r²SCAN+U predicts that MoO7P2 (P21, no. 4) has an effective density of valence states at 300 K of 8.2e+20 per cm³, a distance to the next valence band of its spin of 0.00 eV and a distance to the valence top of the other spin of 1.38 eV.

HISS gives MgZrNi2 intermetallic (Immm, no. 71) a calculated band gap of 0.00 eV.

r2SCAN meta-GGA gives ZnIn8Bi2 intermetallic (Immm, no. 71) a colour CIELAB (L*) of 93, a colour CIELAB (a*) of 0.00, a colour CIELAB (b*) of 1 and a colour CIELAB (C*) of 1.

r²SCAN+rVV10 gives CuPbSeTe (Amm2, no. 38) a bulk modulus of 52 GPa.

r2SCAN meta-GGA predicts that Ti4FeZn3 intermetallic (P4/mmm, no. 123) has a largest spin moment within a sphere of 1.65 μB.

r2SCAN meta-GGA predicts that MgPt6B3 (magnesium platinum boride) (Cm, no. 8) has a volume of 13.7 Å³/atom.

r2SCAN meta-GGA predicts that the (100) facet of VN (vanadium nitride) (I4/mmm, no. 139) (remark: perhaps lowered by a distortion) has a surface energy of 1.89 J/m2.

r²SCAN + SOC predicts that GaGeHSr (P3m1, no. 156) (remark: The undoped crystal's own electrons and holes change the coefficient by 10 μV/K or more up to 10¹⁸ per cm³ at 900 K, and the second set's often at heavier doping and lower temperature too. Those values hang on the gap, and on giving electrons and holes the same relaxation time. r2SCAN usually makes a gap too narrow. HSE06 gives these bands a gap of 0.97 eV) has a undoped carriers of each sign (600 K) of 2.2e+16 per cm³ and a undoped carriers of each sign (900 K) of 5.9e+17 per cm³.

HSE12s gives W3Ru intermetallic (Pm-3n, no. 223) (in the unit cell of Ta3Ru) a density of states within about 0.2 eV of the Fermi level of 0.742 states/eV per atom.

r²SCAN+U gives SrFeF5 (Cm) an energy of formation of -3.30 eV/atom.

DFT (PBEsol) predicts that PbSnTe2 (lead tin telluride) (R3m, no. 160) (+1.2% strain applied along the [1-100] axis) has a volume of 33.1 Å³/atom.

r2SCAN meta-GGA gives ScTiIr (Pnma) a unscreened plasma energy of free electrons of 2.71 eV, a least unscreened plasma energy over polarisations of 2.19 eV, a lowest plasmon of 13.88 eV, a sunlight absorbed by an opaque piece of 50 %, a daylight through a 10 nm film of 30 % and a width of hyperbolic range of 0.00 eV.

r2SCAN meta-GGA predicts that AgAl3 intermetallic (Pmmn, no. 59) has a unscreened plasma energy of free electrons of 8.18 eV, a least unscreened plasma energy over polarisations of 6.50 eV, a lowest plasmon of 15.57 eV, a plasmonic quality −ε1/ε2 at 633 nm of 1.0, a sunlight absorbed by an opaque piece of 17 % and a daylight through a 10 nm film of 9 %.

HSE06 hybrid DFT gives a neutral Y-on-Lu antisite in YLuO3 (R3c) (30-atom cell) a calculated widest gap near the Fermi level of 6.055 eV and a calculated gap between filled and empty levels of 6.055 eV.

r2SCAN meta-GGA predicts that a (10-11)-oriented CPV2 MAX phase surface (terminated by V over C and, on the other side, terminated by P over V and C) has a mean surface energy of 2.10 J/m² and a mean tensile surface stress averaged over directions of 2.6 N/m.

r2SCAN meta-GGA gives CdZn3Te4 (P-43m) a rms displacement along one axis (Zn, 0 K) of 5.0 pm, a rms displacement along one axis (Zn, 300 K) of 12.4 pm, a rms displacement along one axis (Cd, 0 K) of 4.6 pm, a rms displacement along one axis (Cd, 300 K) of 13.0 pm, a rms displacement along one axis (Te, 0 K) of 4.0 pm and a rms displacement along one axis (Te, 300 K) of 10.7 pm.

r²SCAN+rVV10 gives a cubic NaBr(100)/orthorhombic Sr2PdO3(001) stack a work of separation of 0.593 J/m², a shortest distance across of 2.40 Å and an interface dipole of 1.26 eV.

HSE06 hybrid DFT predicts that SrCr3O(PO4)3 (P21/m) has a sizes of the largest moments within atomic spheres (Cr) of 2.48 μB.

r2SCAN meta-GGA predicts that La2Ag3Al intermetallic (Cm, no. 8) has a permittivity at 633 nm (ε1) of -7.7 and a permittivity at 633 nm (ε2) of 15.

r²SCAN with HSE06 band edges predicts that a Cr substitutional on Ga (Cr_Ga) in α-quartz-type AsGaO4 (P3121, no. 152) has a transition level above valence band (0/-1) of 5.23 eV, a transition level below conduction band (0/-1) of 0.17 eV, a transition level above valence band (-1/-3) of 5.34 eV and a transition level below conduction band (-1/-3) of 0.06 eV.

r²SCAN+rVV10 gives Br12CrCs4Si (R-3m, no. 166) a calculated band gap of 0.00 eV.

SevenNet-0+D3(BJ) (machine-learned potential) predicts that GeMg2S4 (Fd-3m, no. 227) has a lowest optical phonon at the zone centre (negative if imaginary) of 97.53 cm⁻¹.

r²SCAN+U gives CuFe2InSe4 (I-42m) (remark: without LO-TO splitting) a top optical phonon of 225 cm-1.

r²SCAN + SOC gives holes in BaGa2SiS6 (P1) a highest power factor over relaxation time (300 K) of 20 ×10¹⁰ W/(m K² s), a highest power factor over relaxation time (600 K) of 26 ×10¹⁰ W/(m K² s) and a highest power factor over relaxation time (900 K) of 28 ×10¹⁰ W/(m K² s).

HSE06 hybrid DFT gives KAuS (potassium gold sulfide) (Cmcm, no. 63) a calculated band gap of 2.99 eV.

r2SCAN meta-GGA predicts that BaY2O4 (barium yttrium oxide) (Fd-3m, no. 227) has an electronic permittivity of 3.65, an ionic permittivity of 11.2, a refractive index of 1.91, a birefringence of 0.000, a reflectance below the gap of 0.098 and an electronic polarisability of 13.8 Å³ per formula unit.

r²SCAN+rVV10 with HSE06 band edges gives cubic MgO(100) on top of monoclinic As2Se3(010) a valence offset (film less substrate) of -0.78 eV and a conduction offset (film less substrate) of 3.95 eV.

r2SCAN meta-GGA predicts that YPd3O6 (Cmmm) has a field gradient Vzz (Y) of -8.72 ×10²¹ V/m² and a field gradient's asymmetry (Y) of 0.33.

r2SCAN meta-GGA gives Hf6ZnIn5 intermetallic (Cmmm, no. 65) a field gradient Vzz (Zn) of -5.46 ×10²¹ V/m², a field gradient's asymmetry (Zn) of 0.02, a quadrupole coupling size (Zn) of 16.1 MHz and a highest NQR line (Zn) of 4.84 MHz.

r2SCAN meta-GGA predicts that LuO4Sb (P21/c, no. 14) (treated as non-magnetic) has an energy of formation of -2.60 eV/atom.

r2SCAN meta-GGA predicts that SrMgRh intermetallic (P4/nmm, no. 129) has a states at the Fermi level of 0.60 per eV per atom.

r²SCAN+rVV10 gives S3Se5VW3 (R3m, no. 160) a largest atomic moment of 0.41 μB, a magnetisation of 0.03 T, a size of the spin polarisation at Fermi level of 25 % and a lead of parallel spins over the best other order of 4 meV per magnetic atom.